First-principles data

Calculations on Co2Ga3 in P4/mmm with r2SCAN yield a net moment of 0.0 μB per atom.
With HSE06, we obtain for cuprous chromite in Cmcm (ε_[100] = +3%, uniaxial) a net moment of 0.0 μB per atom.
With HISS, we obtain for Co2NiPd in P4/nmm a net moment of 1.3 μB per atom.
With r2SCAN, we obtain for TaV2Ge6 in C222 a net moment of 0.1 μB per atom.